* Mn3SiBi2 [P-1]: r²SCAN+rVV10 theoretical density 8.41 g/cm^3, E_compound − E_competing phases 63 meV per atom, cohesive energy of the solid 3.53 eV per atom, DOS at EF 0.34 per eV per atom
* Fe65Ni11B24 metallic glass (at.%): r2SCAN (remark: a learned potential made the glass) mass per unit volume 7.40 g/cm^3
* Li4CaSeI4 [P3m1, trigonal]: HSE06 calculated smallest direct gap 4.63 eV, calculated fundamental gap including spin–orbit effects 4.13 eV
* CsMnCl3·2H2O [Pcca, orthorhombic]: r²SCAN+U and HSE06 high-frequency relative permittivity 2.62, ionic part of the relative permittivity 4.13, refractive index 1.62, birefringence magnitude 0.080, below-gap reflectance 0.056, electronic polarizability αe 15.9 Å³ per formula unit
* Ni2CrTe3 [P2_1/m, monoclinic]: r²SCAN+rVV10 (remark: metallic, and in good metals electrons carry most of the heat) bulk-to-shear modulus ratio 1.70, longitudinal elastic wave velocity (vl) 2.96 km/s, sound velocity vT (shear mode) 1.70 km/s, average sound velocity 1.89 km/s, θD 200 K, minimum lattice contribution to the thermal conductivity 0.45 W/mK
* tungsten diarsenide [C2/m, monoclinic], ε_biax = -1% in the (001) plane: SCAN density of states N(E) averaged over approximately EF ± 0.2 eV 0.307 states/eV per atom
* KNaLiSb [R3m, rhombohedral]: HSE06 calculated minimum direct band gap 0.772 eV
* iridium oxide [P4_2/mnm, tetragonal], shear strain of +1.12% between the [100] and [001] directions: r²SCAN+D3(BJ)-ATM density of states N(E) averaged over approximately EF ± 0.2 eV 0.476 states/eV per atom, energy relative to the unstrained structure 0.482 meV per atom, τ 1.303 GPa
* Ba3Lu2O6 [I4/mmm]: r2SCAN min. optical phonon freq. at Γ (imag. as negative) 53.71 cm^-1, mean clamped-ion dielectric constant 3.924, direction-averaged n(0) 1.981, linear birefringence (e-ray index minus o-ray index) 0.059
* MgW2CoP4 [R-3m, rhombohedral]: r²SCAN+rVV10 theoretical density 8.20 g/cm^3, E_compound − E_competing phases 51 meV per atom, cohesive energy of the solid 5.23 eV per atom, DOS at EF 0.41 per eV per atom
* NiTi2S4 [Cm, monoclinic]: HSE06 calculated smallest direct gap 0.35 eV, calculated fundamental gap including spin–orbit effects 0.25 eV, calculated lowest direct bandgap including spin-orbit interaction 0.35 eV
* Ag2Au3Al [Cmmm]: r2SCAN Fermi-level density of states 0.28 per eV per atom